Simulation summary

| Formula | Symmetry | Functional | Result |
|---|---|---|---|
| Pd9Cu2Au | P4/mmm | r²SCAN | C11 214 GPa; C12 156 GPa; C13 159 GPa; C33 213 GPa; C44 74.0 GPa; C66 72.3 GPa |
| Ba2YAlS5 | Cmc21 | r2SCAN+rVV10 | C11 105 GPa; C12 30.1 GPa; C13 33.9 GPa; C22 62.2 GPa; C23 36.5 GPa; C33 64.4 GPa |
| monoclinic MnRbPO4 | P2_1 | r2SCAN+U | C11 64.6 GPa; C12 26.9 GPa; C13 29.5 GPa; C22 80.0 GPa; C23 26.1 GPa; C33 43.8 GPa |
| orthorhombic TaTe5 | Cmcm | r2SCAN+rVV10 | C11 77.1 GPa; C13 18.7 GPa; C22 28.0 GPa; C23 4.8 GPa; C33 80.6 GPa |